Computed values

Task: estimate the r2SCAN meta-GGA result for tetragonal SrNiRhAs2 (#129).
Answer: reflectance (450 nm) 35 %, reflectance (550 nm) 52 %, reflectance (633 nm) 55 % and reflectance (650 nm) 56 %

Q: What does r2SCAN meta-GGA give for Hf12In3Al (P4/mmm)?
A: The reflectance (450 nm) is 54 %, the reflectance (550 nm) is 58 %, the reflectance (633 nm) is 64 % and the reflectance (650 nm) is 64 %.

Q: What does r2SCAN meta-GGA give for orthorhombic SrRh2Ga3 (#63)?
A: The reflectance (450 nm) is 44 %, the reflectance (550 nm) is 52 %, the reflectance (633 nm) is 58 % and the reflectance (650 nm) is 60 %.

Task: estimate the r2SCAN meta-GGA result for MoPd3 (Pmmn).
Answer: reflectance (450 nm) 67 %, reflectance (550 nm) 66 %, reflectance (633 nm) 64 % and reflectance (650 nm) 63 %

Task: estimate the r2SCAN meta-GGA result for tetragonal MgNi2Ga2 (#127).
Answer: reflectance (450 nm) 44 %, reflectance (550 nm) 57 %, reflectance (633 nm) 58 % and reflectance (650 nm) 58 %

Task: estimate the r2SCAN meta-GGA result for hexagonal RhSn (#194).
Answer: reflectance (450 nm) 50 %, reflectance (550 nm) 58 %, reflectance (633 nm) 62 % and reflectance (650 nm) 63 %

Task: estimate the r2SCAN meta-GGA result for MgRuGe (Pnma).
Answer: reflectance (450 nm) 42 %, reflectance (550 nm) 48 %, reflectance (633 nm) 53 % and reflectance (650 nm) 54 %

Q: What does r2SCAN meta-GGA give for hexagonal UCoAl (#189)?
A: The reflectance (450 nm) is 55 %, the reflectance (550 nm) is 56 %, the reflectance (633 nm) is 59 % and the reflectance (650 nm) is 59 %.

Q: What does r2SCAN meta-GGA give for orthorhombic HfZr5Ru6 (#71)?
A: The reflectance (450 nm) is 48 %, the reflectance (550 nm) is 49 %, the reflectance (633 nm) is 54 % and the reflectance (650 nm) is 54 %.

Q: What does r2SCAN meta-GGA give for tetragonal MgPd15Cu4 (#123)?
A: The reflectance (450 nm) is 63 %, the reflectance (550 nm) is 66 %, the reflectance (633 nm) is 68 % and the reflectance (650 nm) is 69 %.

Task: estimate the r2SCAN meta-GGA result for orthorhombic Sc5HfAl6 (#71).
Answer: reflectance (450 nm) 57 %, reflectance (550 nm) 61 %, reflectance (633 nm) 60 % and reflectance (650 nm) 60 %

Task: estimate the r2SCAN meta-GGA result for rhombohedral Ni3In2S2 (#166).
Answer: reflectance (450 nm) 39 %, reflectance (550 nm) 42 %, reflectance (633 nm) 42 % and reflectance (650 nm) 41 %

Task: estimate the r2SCAN meta-GGA result for rhombohedral Pt3Zn4 (#166).
Answer: reflectance (450 nm) 58 %, reflectance (550 nm) 58 %, reflectance (633 nm) 62 % and reflectance (650 nm) 62 %

Task: estimate the r2SCAN meta-GGA result for SrRh4Ga6 (P-6m2).
Answer: reflectance (450 nm) 59 %, reflectance (550 nm) 60 %, reflectance (633 nm) 64 % and reflectance (650 nm) 64 %

Task: estimate the r2SCAN meta-GGA result for orthorhombic Sc3Rh3Ga8 (#71).
Answer: reflectance (450 nm) 53 %, reflectance (550 nm) 52 %, reflectance (633 nm) 52 % and reflectance (650 nm) 52 %

Q: What does r2SCAN meta-GGA give for Pd8Ge2As (C2/m)?
A: The reflectance (450 nm) is 47 %, the reflectance (550 nm) is 55 %, the reflectance (633 nm) is 54 % and the reflectance (650 nm) is 54 %.

Q: What does r2SCAN+rVV10 give for monoclinic NbWTe4 (#8)?
A: The reflectance (450 nm) is 41 %, the reflectance (550 nm) is 37 %, the reflectance (633 nm) is 37 % and the reflectance (650 nm) is 37 %.

Q: What does r2SCAN meta-GGA give for orthorhombic Ni5Ru (#65)?
A: The reflectance (450 nm) is 67 %, the reflectance (550 nm) is 67 %, the reflectance (633 nm) is 69 % and the reflectance (650 nm) is 70 %.

Task: estimate the r2SCAN meta-GGA result for tetragonal Sr2Rh4AgSb3 (#115).
Answer: reflectance (450 nm) 48 %, reflectance (550 nm) 51 %, reflectance (633 nm) 51 % and reflectance (650 nm) 51 %

Q: What does r2SCAN meta-GGA give for monoclinic W2Rh5Pt5 (#12)?
A: The reflectance (450 nm) is 69 %, the reflectance (550 nm) is 70 %, the reflectance (633 nm) is 70 % and the reflectance (650 nm) is 69 %.

Task: estimate the r2SCAN+rVV10 result for RbTcCl6 (R-3m).
Answer: reflectance (450 nm) 18 %, reflectance (550 nm) 21 %, reflectance (633 nm) 19 % and reflectance (650 nm) 18 %

Q: What does r2SCAN meta-GGA give for hexagonal ScHf3Ti2 (#189)?
A: The reflectance (450 nm) is 57 %, the reflectance (550 nm) is 56 %, the reflectance (633 nm) is 55 % and the reflectance (650 nm) is 55 %.

Q: What does r2SCAN meta-GGA give for IrS2 (C2/m)?
A: The reflectance (450 nm) is 43 %, the reflectance (550 nm) is 42 %, the reflectance (633 nm) is 38 % and the reflectance (650 nm) is 37 %.

Task: estimate the r2SCAN meta-GGA result for La2NiRh (Amm2).
Answer: reflectance (450 nm) 55 %, reflectance (550 nm) 58 %, reflectance (633 nm) 58 % and reflectance (650 nm) 57 %

Task: estimate the r2SCAN meta-GGA result for Pd5Cu6Au (Cmmm).
Answer: reflectance (450 nm) 55 %, reflectance (550 nm) 61 %, reflectance (633 nm) 64 % and reflectance (650 nm) 64 %

Q: What does r2SCAN meta-GGA give for hexagonal CaYPd8B2 (#191)?
A: The reflectance (450 nm) is 54 %, the reflectance (550 nm) is 57 %, the reflectance (633 nm) is 62 % and the reflectance (650 nm) is 62 %.

Q: What does r2SCAN meta-GGA give for monoclinic Zr5O2N (#15)?
A: The reflectance (450 nm) is 44 %, the reflectance (550 nm) is 49 %, the reflectance (633 nm) is 49 % and the reflectance (650 nm) is 50 %.

Q: What does r2SCAN meta-GGA give for orthorhombic ScPtCu (#63)?
A: The reflectance (450 nm) is 50 %, the reflectance (550 nm) is 50 %, the reflectance (633 nm) is 53 % and the reflectance (650 nm) is 56 %.

Q: What does r2SCAN meta-GGA give for orthorhombic HfNiAl2 (#63)?
A: The reflectance (450 nm) is 46 %, the reflectance (550 nm) is 54 %, the reflectance (633 nm) is 55 % and the reflectance (650 nm) is 55 %.

Task: estimate the r2SCAN meta-GGA result for hexagonal Zr7Ir3 (#186).
Answer: reflectance (450 nm) 50 %, reflectance (550 nm) 55 %, reflectance (633 nm) 59 % and reflectance (650 nm) 59 %

Q: What does r2SCAN+rVV10 give for orthorhombic TlCuZrTeS2 (#63)?
A: The reflectance (450 nm) is 36 %, the reflectance (550 nm) is 38 %, the reflectance (633 nm) is 39 % and the reflectance (650 nm) is 39 %.

Q: What does r2SCAN meta-GGA give for tetragonal Nb2Ru5GaSi2 (#127)?
A: The reflectance (450 nm) is 51 %, the reflectance (550 nm) is 49 %, the reflectance (633 nm) is 54 % and the reflectance (650 nm) is 54 %.